Simulation summary

* cubic perovskite strontium tin oxide: r²SCAN unit cell volume 67.10 Å³, number of formula units Z 1
* LiAgTe [P4/nmm]: PBE+SOC unit cell volume (Z = 2) 128.0 Å³, volume per atom 21.33 Å³